Calculated properties

palmierite-type K2Sr(SO4)2 was studied in r²SCAN, where its unit cell volume (hexagonal axes, 39 atoms) equals 537.0 Å³ and its volume per atom equals 13.77 Å³.